Computed values

YLiO2 (P4/nmm, tetragonal) was studied in rev-vdW-DF2 (remark: without LO-TO splitting), where its highest Γ-point phonon frequency equals 722 cm-1.
Within r2SCAN, Co3Fe (P4/mmm, tetragonal) (remark: without LO-TO splitting) is found to have a highest Γ-point phonon frequency of 305 cm-1.
Mn3Pt (P-4m2) was studied in r2SCAN (remark: without LO-TO splitting), where its highest Γ-point phonon frequency equals 253 cm-1.
Within r2SCAN, melilite-type dibarium magnesium disilicate (remark: without LO-TO splitting) is found to have a highest Γ-point phonon frequency of 983 cm-1.
Within PBEsol, CuLuGe (P6_3mc, hexagonal) (remark: without LO-TO splitting) is found to have a highest Γ-point phonon frequency of 231 cm-1.
Within PET-OMAD-S (machine-learned potential), Sc6AlGaSi4 (C2/m) (-1.6% biaxial strain in the (001) plane) (remark: without LO-TO splitting) is found to have a highest Γ-point phonon frequency of 404 cm-1.
GaAl2N3 (Imm2) (at 20 GPa) was studied in PBEsol (remark: without LO-TO splitting), where its highest Γ-point phonon frequency equals 803 cm-1.
Ba6P3O (Cmc2_1, orthorhombic) was studied in r2SCAN+rVV10 (remark: without LO-TO splitting), where its highest Γ-point phonon frequency equals 319 cm-1.
Within MACE-MPA-0 (machine-learned potential), Fe4ZrSrGe4 (C2/m, monoclinic) (remark: doubtful: it relaxed to a cell whose proportions differ from the given one's by over 8%; without LO-TO splitting) is found to have a highest Γ-point phonon frequency of 216 cm-1.
Within LC-ωPBE, Zn2BeCdS4 (P3m1, trigonal) (fixed MgBeZn2S4 cell) (remark: without LO-TO splitting) is found to have a highest Γ-point phonon frequency of 642 cm-1.
Within HSE06, alpha-ditantalum carbide (remark: without LO-TO splitting) is found to have a highest Γ-point phonon frequency of 677 cm-1.
VAg3Te4 (P-43m, cubic) was studied in PBEsol (remark: without LO-TO splitting), where its highest Γ-point phonon frequency equals 256 cm-1.